Simulation summary

Task: estimate the r²SCAN+U result for tetragonal GeVO₄ (I4₁md, No. 109).
Answer: largest atom-resolved magnetic moment 0.82 μB, volume magnetization μ0M 0.00 T and E(lowest non-FM order) − E(FM) -2 meV per magnetic atom

Task: estimate the DFT-r2SCAN result for cubic UB₁₂ (uranium dodecaboride) (Fm3̄m, No. 225).
Answer: Re εr at 633 nm wavelength 8.1 and imaginary part of the relative permittivity at 633 nm 12